First-principles data

Formula; Symmetry; Method; Remark; Result
Nb3Se2; I4/mmm, no. 139; vdW-DF3-opt2; -; total magnetic moment per formula unit 0.00 μB
Fe8Ir; I4/mmm, no. 139; r2SCAN; -; magnetic moment per formula unit 22.49 μB
CoNiBe4; P4/mmm; r2SCAN; the magnetic order is undecided; total magnetic moment 0.20 μB/formula unit
CrSb2; Pnnm; optB88-vdW; in its own antiferromagnetic order; total magnetic moment per formula unit 0.00 μB
Nb3O7Cl; Pnma, no. 62; r2SCAN; -; total spin moment per formula unit 0.00 μB
SrIr2As2; I4/mmm, no. 139; PBEsol; -; total magnetic moment 0.00 μB/formula unit
CaCuAs; P4/nmm, no. 129; r2SCAN; -; net moment per formula unit 0.00 μB
Rh5Pd2; R-3m, no. 166; PBEsol; -; magnetic moment 0.00 μB/formula unit
MnPt4Zn; P4/mmm, no. 123; HSE06; not the ground state; total spin moment per formula unit 4.69 μB
Tl4HgSeS2; Ibam, no. 72; r2SCAN+rVV10; -; magnetic moment per formula unit 0.00 μB
Ca3Mg6SnGeSi3; P6_3, no. 173; r2SCAN; -; total magnetic moment per formula unit 0.00 μB
BiMo2O7; P2/c, no. 13; r2SCAN; -; net magnetisation 0.00 μB per formula unit
SrIn2O4; Cmcm, no. 63; r2SCAN; -; total spin moment per formula unit 0.00 μB
C15 ThRu2; -; r2SCAN; the magnetic order is undecided; net moment per formula unit 0.13 μB
MgRhF6; P-3, no. 147; mBEEF; another spin order may be lower; magnetic moment 0.64 μB per formula unit
LuMgCu4; F-43m, no. 216; r2SCAN; -; magnetic moment per formula unit 0.00 μB
ScOBr; Cmcm, no. 63; r2SCAN+D4; -; net magnetic moment 0.00 μB per formula unit
La2CoRu2Ni; C2/m, no. 12; r2SCAN; another spin order may be lower; magnetic moment 1.66 μB per formula unit
BaPtO3; Pm-3m, no. 221; r2SCAN; -; net moment 0.00 μB/formula unit
HfV2Mn3; P4/mmm, no. 123; r2SCAN; doubtful; total spin moment per formula unit 3.18 μB
AgTaO3; Pm-3m; r2SCAN; -; total magnetic moment 0.00 μB per formula unit
AuIn3; P4_2/n, no. 86; r2SCAN; -; net moment 0.00 μB/formula unit
NiIn2; Fm-3m, no. 225; r2SCAN; -; total magnetic moment 0.00 μB/formula unit
BaO3; Aea2, no. 41; r2SCAN; -; magnetic moment per formula unit 0.00 μB